Crystal & Symmetry & Case & Theory & Result \\
\hline
Bi1 Cu1 Sn1 & P63mc & - & PBEsol & lowest optical phonon frequency at Γ (imaginary shown as negative) 36.63 cm-1 \\
Bi3InO7 & C2221 & - & HSE06 + SOC & a-axis Seebeck coefficient αa (undoped, T = 300 K) -504 μV/K; a-axis Seebeck coefficient αa (undoped, T = 600 K) -203 μV/K; a-axis Seebeck coefficient αa (undoped, T = 900 K) -117 μV/K; intrinsic Sbb(300 K) -33 μV/K; intrinsic Sbb(600 K) -137 μV/K; intrinsic Sbb(900 K) -128 μV/K \\
MnFeSe4 & P2/m & - & r²SCAN+rVV10 & shortest Fe–Se distance 2.43 Å; shortest Mn–Se distance 2.48 Å \\
N2 Rb1 Ta1 & I-42d & - & r2SCAN & convex hull distance ΔE_hull 0.0 meV atom⁻¹; energy of cohesion 5.68 eV per atom; D_calc 6.22 g cm⁻³; formation energy with SOC -1.103 eV per atom \\
K3 N11 P6 & P4132 & - & r2SCAN & shortest P–N distance 1.59 Å; shortest K–N distance 2.75 Å \\
Li1 Mg1 Pb2 & P4/mmm & - & r2SCAN & N(EF) with SOC 0.33 per eV per atom \\
B2 O5 Sn2 & P1 & - & r2SCAN & elastic stiffness C11 95.4 GPa; elastic stiffness C12 34.0 GPa; elastic stiffness C13 25.5 GPa; elastic stiffness C22 104 GPa; elastic stiffness C23 27.5 GPa; elastic stiffness C33 117 GPa \\
IrCo2GeSi2 & P4mm & - & LDA & electronic DOS in a window of about ±0.2 eV centered on the Fermi energy 0.639 states/eV per atom \\
Tl2CoBr2F2 & C2/m & - & r²SCAN+U+rVV10 & electric field gradient Vzz at Br -8.39 ×10²¹ V/m²; quadrupole asymmetry parameter for bromine 0.36; absolute value of eQV_zz/h at the bromine nucleus 62.6 MHz; highest NQR transition frequency for Br 32.0 MHz; electric field gradient Vzz at F 5.48 ×10²¹ V/m²; quadrupole asymmetry parameter for fluorine 0.30 \\
Be1 Se2 Te2 Zn3 & Pmm2 & at p = 1.5 GPa & r2SCAN & lowest optical phonon frequency at Γ (imaginary shown as negative) 49.91 cm-1; mean clamped-ion dielectric constant 6.951; directionally averaged long-wavelength refractive index 2.636 \\
Pt1 Se1 Sn1 & Pca21 & - & r²SCAN+rVV10 & mean atomic volume 20.7 Å^3/atom \\
C1 Fe2 Ho2 Si2 & C2/m & - & r2SCAN & elastic stiffness C44 107 GPa; elastic stiffness C55 71.5 GPa; elastic stiffness C66 77.6 GPa; elastic stiffness C15 18.6 GPa; elastic stiffness C25 5.2 GPa; elastic stiffness C35 -22.8 GPa \\
Al1 Pd5 Sc1 & P4/mmm & - & r2SCAN & interband contribution to ε2 at 3 eV 19; interband contribution to ε2 at 5 eV 6.8 \\
C10H14BrN3O2 & Cc & - & r²SCAN+rVV10 & convex hull distance ΔE_hull 155 meV atom⁻¹; energy of cohesion 4.66 eV per atom; D_calc 1.67 g cm⁻³ \\
ZrPdSn & F-43m & - & r²SCAN+rVV10 & G 63 GPa; elastic modulus 164 GPa \\
In1 Pd5 Te1 & P4/mmm & - & r2SCAN & shortest Pd–Te distance 2.68 Å; shortest Pd–In distance 2.82 Å; nearest-neighbour spacing d(Pd–Pd) 2.82 Å \\